First-principles data

- PtAuZn2 [Pmm2]: r2SCAN density of states at the Fermi level with spin-orbit coupling 0.26 per eV per atom
- Sc8CTe3Se3 [R-3m]: r2SCAN density of states at the Fermi level with spin-orbit coupling 0.53 per eV per atom
- CuGa2Te4 [I-42m]: r²SCAN+rVV10 density of states at the Fermi level with spin-orbit coupling 0.45 per eV per atom
- LaRh3Pt2 [P6/mmm]: r2SCAN density of states at the Fermi level with spin-orbit coupling 0.77 per eV per atom, cohesive energy with SOC 5.55 eV per atom
- La6YTe8 [Fm-3m]: r²SCAN+rVV10 density of states at the Fermi level with spin-orbit coupling 0.53 per eV per atom
- HfFeRuAl [F-43m]: r2SCAN density of states at the Fermi level with spin-orbit coupling 0.17 per eV per atom, cohesive energy with SOC 5.57 eV per atom
- La2MnPd3Sb4 [P-4m2]: r2SCAN density of states at the Fermi level with spin-orbit coupling 0.29 per eV per atom
- Sc10Sn3As3 [P-62m]: r2SCAN density of states at the Fermi level with spin-orbit coupling 0.63 per eV per atom
- TiTa3Nb6 [P2_1/m]: r2SCAN density of states at the Fermi level with spin-orbit coupling 1.37 per eV per atom, cohesive energy with SOC 6.51 eV per atom
- BaCa2Pt2 [I4/mmm]: r2SCAN density of states at the Fermi level with spin-orbit coupling 0.53 per eV per atom
- Cu3GeTe4 [Pmn2_1]: r²SCAN+rVV10 density of states at the Fermi level with spin-orbit coupling 0.34 per eV per atom
- K4Np3ZrS8 [R-3m]: r²SCAN+rVV10 density of states at the Fermi level with spin-orbit coupling 0.36 per eV per atom
- DyOs2Si2 [I4/mmm]: r2SCAN density of states at the Fermi level with spin-orbit coupling 0.52 per eV per atom
- Sr2MnReN4 [Pmmn]: r2SCAN density of states at the Fermi level with spin-orbit coupling 0.23 per eV per atom
- ZrRuPtIn [I-4m2]: r2SCAN density of states at the Fermi level with spin-orbit coupling 0.26 per eV per atom
- half-Heusler MgNiBi [F-43m]: r2SCAN density of states at the Fermi level with spin-orbit coupling 0.45 per eV per atom
- Pt6GaSb [P4/mmm]: r2SCAN density of states at the Fermi level with spin-orbit coupling 0.44 per eV per atom
- Pr3Sn5 [Cmcm]: r2SCAN density of states at the Fermi level with spin-orbit coupling 0.63 per eV per atom
- Hf3Co7Ni2 [R-3m]: r2SCAN density of states at the Fermi level with spin-orbit coupling 0.57 per eV per atom, cohesive energy with SOC 5.22 eV per atom
- URh2Zn20 [Fd-3m]: r2SCAN density of states at the Fermi level with spin-orbit coupling 0.31 per eV per atom
- Sr2RhAg3Sn4 [P-4m2]: r2SCAN density of states at the Fermi level with spin-orbit coupling 0.48 per eV per atom
- YCuAu [Cmcm]: r2SCAN density of states at the Fermi level with spin-orbit coupling 0.42 per eV per atom
- GaGeSb [R-3m]: r²SCAN+rVV10 density of states at the Fermi level with spin-orbit coupling 0.05 per eV per atom
- BiPd2Te2 [P6_3/mmc]: r²SCAN+rVV10 density of states at the Fermi level with spin-orbit coupling 0.49 per eV per atom